{"compound": "BaCo2Ge2", "space_group": "I4/mmm", "method": "r²SCAN", "unit-cell volume (Z = 2) [Å³]": 195.8, "volume per atom [Å³]": 19.58}
{"compound": "RbY2Ti2TaO10", "space_group": "#14", "method": "r²SCAN", "unit-cell volume (Z = 2) [Å³]": 444.5}